Simulation summary

AlB2AsO6 [C2, #5] by r2SCAN → unit cell volume (Z = 2) 254.4 Å³
NiS2O6 [R3] by r2SCAN+U+rVV10 → unit cell volume (hexagonal axes, 27 atoms) 337.5 Å³
Lu2CoRu3 [R-3m, #166] by r2SCAN → unit cell volume (hexagonal axes, Z = 3) 296.1 Å³
ScWMn2 [Fm-3m, #225] by PBEsol → volume of the conventional unit cell (Z = 4) 217.3 Å³